Task: estimate the r2SCAN meta-GGA result for HgMg4O5 in I4/mmm.
Answer: unit cell volume 215.2 Å³, number of formula units Z 2 and volume per atom 10.76 Å³

Task: estimate the MACE-MPA-0 (machine-learned potential) result for Hf2Ta3 in C2/m.
Answer: unit cell volume 198.6 Å³, number of atoms in the cell 10 and volume per atom 19.86 Å³

Task: estimate the optB86b-vdW result for 2H-WTe2 in P63/mmc.
Answer: unit cell volume 152.7 Å³, number of atoms in the cell 6 and volume per atom 25.45 Å³

Q: What does SevenNet-0 (machine-learned potential) give for tetragonal Ba2HfSi2O8 in P4bm, No. 100?
A: The unit cell volume is 410.3 Å³ and the number of atoms in the cell is 26.

Q: What does DFT (PBE) give for tetragonal GeSiO4 in I41md, No. 109?
A: The unit cell volume is 213.2 Å³, the number of formula units Z is 4 and the volume per atom is 8.885 Å³.

Task: estimate the MS2 result for tetragonal MgZr2Si in P4/mmm, No. 123.
Answer: unit cell volume 76.16 Å³ and number of formula units Z 1

Q: What does r2SCAN meta-GGA give for orthorhombic NdBCS in Cmce, No. 64?
A: The unit cell volume (Z = 8) is 477.4 Å³.

Q: What does DFT (PBEsol) give for tetragonal Na2CdSiSe4 in I-4, No. 82?
A: The unit cell volume is 438.0 Å³, the number of formula units Z is 2 and the volume per atom is 27.37 Å³.

Task: estimate the HSE06 hybrid DFT result for monoclinic BaTe3O7 in P21/c, No. 14.
Answer: unit cell volume 745.4 Å³ and number of formula units Z 4

Q: What does r2SCAN+SOC give for trigonal LaZrAg2Sb2 in P-3m1, No. 164?
A: The unit cell volume is 143.5 Å³ and the number of atoms in the cell is 6.

Task: estimate the r2SCAN meta-GGA result for orthorhombic Ca2PtP in Amm2, No. 38.
Answer: unit cell volume (Z = 2) 183.5 Å³ and volume per atom 22.94 Å³

Q: What does r2SCAN meta-GGA give for monoclinic KAgIn in P21/m, No. 11?
A: The unit cell volume is 194.4 Å³ and the number of atoms in the cell is 6.

Q: What does r2SCAN meta-GGA give for tetragonal Cd4P5I in I-4, No. 82?
A: The unit cell volume (20 atoms) is 501.0 Å³.

Q: What does r2SCAN meta-GGA give for chalcopyrite MgGeP2?
A: The unit cell volume is 351.8 Å³, the number of atoms in the cell is 16 and the volume per atom is 21.99 Å³.

Q: What does r2SCAN meta-GGA give for cubic AgNiP in F-43m, No. 216?
A: The unit cell volume (12 atoms) is 179.7 Å³.

Task: estimate the PET-OMat-S (machine-learned potential) result for monoclinic Ca2Zn3CdGa2Al2 in C2, No. 5.
Answer: unit cell volume 408.8 Å³ and number of formula units Z 2

Task: estimate the r2SCAN+rVV10 result for Cs3Sc2NpSe6 in C2/m.
Answer: unit cell volume 731.3 Å³ and number of atoms in the cell 24

Task: estimate the r2SCAN+rVV10 result for orthorhombic KTl3Cl4 in Cmmm, No. 65.
Answer: unit cell volume (Z = 2) 508.0 Å³ and volume per atom 31.75 Å³

Task: estimate the r2SCAN+rVV10 result for cubic Ho3TlC in Pm-3m, No. 221.
Answer: unit cell volume (5 atoms) 113.6 Å³

Task: estimate the HSE06 hybrid DFT result for orthorhombic ZnAlSbTe in Pmn21, No. 31.
Answer: unit cell volume (Z = 2) 233.5 Å³

Task: estimate the r2SCAN meta-GGA result for tetragonal K3GeF7 in P4/mbm, No. 127.
Answer: unit cell volume 337.5 Å³ and number of formula units Z 2

Q: What does r2SCAN+rVV10 give for rhombohedral KNi3Be2Sb2 in R-3m, No. 166?
A: The unit cell volume (hexagonal axes) is 403.4 Å³ and the number of atoms in the cell is 24.

Q: What does SOGGA give for Ba3Sr2SnS6 in C2?
A: The unit cell volume (24 atoms) is 685.1 Å³ and the volume per atom is 28.55 Å³.

Task: estimate the DFT (PBE) result for orthorhombic HfGeTe4 in Cmc21, No. 36.
Answer: unit cell volume 765.1 Å³ and number of atoms in the cell 24

Q: What does CHGNet 0.3.0 (machine-learned potential) give for Ba3Cu2O5 in Immm?
A: The unit cell volume (Z = 2) is 335.8 Å³.

Q: What does r2SCAN+rVV10 give for orthorhombic K2MgHgCdTe4 in I222, No. 23?
A: The unit cell volume is 1242 Å³ and the number of formula units Z is 4.

Task: estimate the r2SCAN meta-GGA result for orthorhombic NiPd3P2 in Ibam, No. 72.
Answer: unit cell volume 337.9 Å³ and number of formula units Z 4

Task: estimate the LAK result for monoclinic Sc2Se3 in P21/m, No. 11.
Answer: unit cell volume 256.1 Å³ and number of formula units Z 2

Task: estimate the AM05 result for MgCd3Te2S2 in Fmm2.
Answer: unit cell volume (32 atoms) 939.3 Å³

Task: estimate the MACE-MPA-0 (machine-learned potential) result for Na2ScSbS4 in P2/m.
Answer: unit cell volume 175.8 Å³ and number of atoms in the cell 8

Task: estimate the r2SCAN meta-GGA result for trigonal La6Ir2Pt in P-31m, No. 162.
Answer: unit cell volume 304.8 Å³ and number of formula units Z 1

Task: estimate the PET-OMat-S (machine-learned potential) result for rock-salt CrN in Fm-3m, No. 225 (remark: not the ground state).
Answer: unit cell volume (Z = 4) 70.34 Å³